First-principles data

Crystal  Symmetry  Theory  Result
copper platinum selenide CuPt2Se4  P2/m  r2SCAN+rVV10  unit cell volume (14 atoms) 285.3 Å³
FeNiSn intermetallic  F-43m  DFT-r2SCAN  unit cell volume 198.0 Å³; number of atoms in the cell 12; volume per atom 16.50 Å³
NaLi2Y2Zr4N8  P3m1  DFT-PBEsol  unit cell volume (17 atoms) 207.2 Å³
α-YSF  -  DFT-r2SCAN  unit cell volume (Z = 2) 97.32 Å³
ScInAlGaO6  Cm  DFT-PBEsol  unit cell volume (Z = 2) 236.2 Å³
AgAl intermetallic  P-3m1  r2SCAN+rVV10  unit cell volume 65.35 Å³; number of atoms in the cell 4; volume per atom 16.34 Å³
lithium hafnium sulfide Li2HfS3  C2/m  r2SCAN+rVV10  unit cell volume (Z = 4) 420.2 Å³
barium platinum arsenide BaPtAs  P213  DFT-PBE  unit cell volume (12 atoms) 317.5 Å³; volume per atom 26.46 Å³
Ir7Ni2 intermetallic  P-31m  DFT-HSE06  unit cell volume (9 atoms) 120.1 Å³
SeO2  P42/mbc  rev-vdW-DF2  unit cell volume (24 atoms) 355.9 Å³; volume per atom 14.83 Å³
TaW4C5  Amm2  r2SCAN+rVV10  unit cell volume (20 atoms) 211.2 Å³
Ga3Al3N5Sb  Pmm2  SevenNet-0 (machine-learned potential)  unit cell volume 166.8 Å³; number of formula units Z 1; volume per atom 13.90 Å³